## At₄GeO₁₂ in P1̄, Tb substitutional on At, site 2i at 0.01 0.72 0.33
HSE06 results
remark: further charges may be stable; 4f levels left out
(0/-2) defect level above the top of the valence band: 1.45 eV
(0/-2) defect level below the bottom of the conduction band: 1.85 eV

## film of Ta₂N(101̄0) on zinc-blende BN(110)
r2SCAN+rVV10 with HSE06 band edges results
remark: this method failed a lab check: a barrier's change between two metals on one substrate
n-type SBH: 3.16 eV
p-type SBH: 2.64 eV